1. BaAgAu$_{3}$ (No. 63): r2SCAN computed energy gap 0.00 eV
2. AlB2N2P (I-4m2), at 10 GPa: LDA computed energy gap 0.95 eV